Computed values

Ba2Rh2Ir3B4 in Fmmm, No. 69
functional: r2SCAN
PDOS(EF) of barium 5d orbitals per eV per atom of Ba: 0.18
PDOS(EF) of rhodium 4d orbitals per eV per atom of Rh: 0.41
PDOS(EF) of iridium 5d orbitals per eV per atom of Ir: 0.27
PDOS(EF) of boron 2p orbitals per eV per atom of B: 0.29